Formula; Space group; Method; Result
AsBGa2N2; #44; HSE06; "cell volume V 145.4 Å³; number of atoms in the cell 12; volume per atom 12.11 Å³"
Au4Mg5Pd; #123; r2SCAN; cell volume V (Z = 1) 171.3 Å³
α-AuTi; -; r2SCAN+D4; "cell volume V 66.80 Å³; number of formula units Z 2; volume per atom 16.70 Å³"
CsRb2Bi2Cl9; P-3m1; r2SCAN+rVV10; "cell volume V 451.2 Å³; number of atoms in the cell 14"
AgPd; #11; HISS; "cell volume V (Z = 2) 65.29 Å³; volume per atom 16.32 Å³"
Cd3S2Te2Zn; #160; PBEsol; "cell volume V (hexagonal axes) 664.2 Å³; number of formula units Z 3"
Br2F2Ti; #65; MACE-MPA-0+D3(BJ) (machine-learned potential); "cell volume V (Z = 2) 252.2 Å³; volume per atom 25.22 Å³"
LiNaTe2Zn; #156; r2SCAN; "cell volume V (Z = 1) 131.2 Å³; volume per atom 26.25 Å³"
MgPb3Se6Sn2; #156; r2SCAN; "cell volume V 327.0 Å³; number of formula units Z 1"
ZnTe (zinc telluride); #180; PET-MAD-S 1.6+D3(BJ) (machine-learned potential); "cell volume V 152.6 Å³; number of atoms in the cell 6; volume per atom 25.43 Å³"
Al7Cu2Pt5; #65; SOGGA; cell volume V (Z = 2) 386.9 Å³
Ti3NbC2; R-3m; PBEsol; "cell volume V (hexagonal axes, Z = 6) 471.6 Å³; volume per atom 13.10 Å³"
S12Ta7; #162; r2SCAN+rVV10; cell volume V (Z = 1) 349.6 Å³
AsBeO4Tl; #33; r2SCAN; "cell volume V (28 atoms) 400.4 Å³; volume per atom 14.30 Å³"
CPTiW; #160; PET-MAD-S 1.6 (machine-learned potential); cell volume V (hexagonal axes, Z = 3) 152.2 Å³
AsGePZn; #9; HSE06; cell volume V (16 atoms) 342.2 Å³